Simulation summary

[r2SCAN+rVV10] Ca3Cu2Sn2P4 in P-3m1: second-order elastic constant C11 = 142 GPa, second-order elastic constant C12 = 39.0 GPa, second-order elastic constant C13 = 21.5 GPa, second-order elastic constant C33 = 59.0 GPa, second-order elastic constant C44 = 26.4 GPa, second-order elastic constant C14 = -2.2 GPa
[r2SCAN+rVV10] Li(110)/Mo-terminated Mo2B(001) interface: work of separation = 2.20 J/m^2, work of adhesion W_ad (at most 2γ_metal) = 1.10 J/m^2, Young–Dupré contact angle = 0 deg, separation between the metal and substrate slabs = 2.36 angstrom
[r2SCAN+rVV10] Rb2Mg3SiAs4 in C222 (remark: doubtful: it includes the strain energy of another functional's geometry): ΔH_f = -0.7 eV per atom
[LDA+SOC] Au2Ga2Se3Te in R3m: ΔH_f = 0.0 eV per atom
[r2SCAN+rVV10] Hf28.2Sc12.1O29.8N29.8 glass (remark: a learned potential made the glass; this method failed its lab check; its conductivities tend to be low): κ_AF at 600 K = 0.944 W/m-K
[r2SCAN] stannite Cu2HgSnSe4 in I-42m, dilute-limit Ni incorporation (remark: it replaces Hg; with a chemical potential of -0.16 eV for the replaced atom): heat of solution ΔH_sol from the pure element = 0.05 eV
[r2SCAN+rVV10] C18H14N2O3 in P-1: formation energy relative to the convex hull = 240 meV per atom, cohesive energy = 5.24 eV per atom, ρ = 1.51 g/cm3
[r2SCAN+U shifted to the HSE06 gap] Mn3O4 in I41/amd: static index of refraction (electronic only) = 2.16, ion-clamped dielectric constant = 4.65, n at 589 nm = 2.27, birefringence in the long-wavelength limit = 0.323, birefringence at 589 nm = 0.365, Abbe number V_d = 11; vs measured: refractive index 2.46 (tetragonal, 293 K), size of the birefringence 0.31 (hausmannite, at 589 nm)
[MACE-MPA-0 (machine-learned potential)] Sc3Pd2Ag in P4/mmm: K_0 = 85 GPa
[PBEsol] SrPt2ZnAl in I-4m2: lowest Γ-point phonon frequency excluding acoustic modes (imaginary reported as negative) = 86.40 cm^-1, phonon contribution to the basal-plane electrical resistivity at 300 K = 10.87 μΩ·cm, e-ph resistivity at 300 K (I ∥ c) = 11.59 μΩ·cm, λ_ep = 0.314, electronic mean free path at T = 300 K = 12.18 nm
[r2SCAN] Ca10AlTi8TaSi10O50 in P-1: DOS effective mass m_d* of the conduction band = 3.2 m_e, 300 K effective density of conduction-band states N_C = 1.5e+20 cm^-3, splitting between the lowest and second-lowest conduction bands = 0.00 eV, effective mass of a hole (m*_h) = 3.8 m_e, density-of-states mass m_d* for holes = 2.7 m_e, N_V (300 K) = 1.1e+20 cm^-3
[r2SCAN shifted to the HSE06 gap] Y3Ag3TeS8 in R-3m: calculated absorption onset energy minus bandgap = 0.07 eV, energy at which direct absorption first reaches 10 per micrometre = 2.74 eV, optical absorption coefficient for vertical transitions at a wavelength of 589 nm = 0.00 per μm, ideal solar cell efficiency for a 0.5 μm thick absorber with direct absorption only = 15.8 %
[r2SCAN] ZrTi4Ru in C2/m: second-order elastic constant C11 = 230 GPa, second-order elastic constant C12 = 94.2 GPa, second-order elastic constant C13 = 78.6 GPa, second-order elastic constant C22 = 218 GPa, second-order elastic constant C23 = 89.4 GPa, second-order elastic constant C33 = 218 GPa
[r2SCAN + SOC] CoTa2S5 in Cmcm: magneto-crystalline anisotropy energy density K_MCA = 0.40 MJ/m³, MCA energy = 0.39 meV per magnetic atom
[r2SCAN+rVV10] (010) BeAl2Te4 surface in Amm2: surface formation energy = 0.4 J/m^2
[GW (G0W0@r2SCAN)] Zn2SnGeN4 in Pmn21: renormalisation factor Z at the valence-band maximum = 0.76, spectral weight of the quasiparticle peak at the CBM = 0.80
[r2SCAN+rVV10 and r2SCAN] Mg2Cd2Te3Se in C2: second-order elastic constant C11 = 62.2 GPa, second-order elastic constant C12 = 38.0 GPa, second-order elastic constant C13 = 30.2 GPa, second-order elastic constant C22 = 53.8 GPa, second-order elastic constant C23 = 37.5 GPa, second-order elastic constant C33 = 60.6 GPa
[r2SCAN+U] Ni2MnTi3(PO4)6 in R3, at 600 K: phonon frequency below which 50% of the heat is carried = 57 cm^-1, phonon frequency below which 90% of the heat is carried = 202 cm^-1
[r2SCAN] Sr6PdZn in P-31c: cohesive energy = 2.24 eV per atom, ρ = 3.17 g/cm3
[r2SCAN] Sr2Zn3Ga5 in P-4m2: K_0 = 58 GPa
[r2SCAN] Ba3IrN3 in P63/m: calculated energy gap including spin-orbit interaction = 0.00 eV
[r2SCAN] Au2Pd2SnSb in R3m: ΔH_f = -0.1 eV per atom
[r2SCAN+rVV10] Ba2PtAs2 in C2/m: second-order elastic constant C44 = 29.9 GPa, second-order elastic constant C55 = 35.5 GPa, second-order elastic constant C66 = 22.0 GPa, second-order elastic constant C15 = -4.0 GPa, second-order elastic constant C25 = 1.5 GPa, second-order elastic constant C35 = -2.3 GPa
[r2SCAN] Ba2SrSi6O12N2 in P-3, at 300 K: ω at 50% κ_ph accumulation (100 nm grains) = 98 cm^-1, ω at 90% κ_ph accumulation (100 nm grains) = 478 cm^-1
[r2SCAN+U+rVV10] InCrCl4 in C2/c: formation energy relative to the convex hull = 61 meV per atom, ρ = 3.27 g/cm3
[PBEsol] Mg2SSe in I-42d: atomic volume = 24 Å3/atom
[HSE06] WC-type NbN, under uniaxial strain of -3% in the [11-20] direction: energy difference ΔE with respect to the unstrained lattice = 18.51 meV per atom, axial stress under uniaxial loading (tensile positive) = -19.26 GPa
[r2SCAN] KFeF6 in R-3: ΔH_f = -2.3 eV per atom
[PBEsol] Na2ZnSiS4 in I-4, under 2 GPa: calculated bandgap = 3.2 eV
[r2SCAN + SOC] TiP2O6F2 in P-3m1, valence-band holes: peak thermoelectric power factor per relaxation time at 300 K = 9.7 ×10¹⁰ W/(m K² s), peak thermoelectric power factor per relaxation time at 600 K = 18 ×10¹⁰ W/(m K² s), peak thermoelectric power factor per relaxation time at 900 K = 23 ×10¹⁰ W/(m K² s)
[r2SCAN+rVV10 with HSE06 band edges] AlICl6 in P21, Se on Cl's site, site 2a at 0.31 0.71 0.47 (remark: further charges may be stable): ε(-1/0) − E_v = 2.10 eV, E_c − ε(-1/0) = 1.33 eV
[r2SCAN] Pt5InAs in P4/mmm: average Bader charge of Pt = -0.33 e, average Bader charge of In = 1.18 e, average Bader charge of As = 0.45 e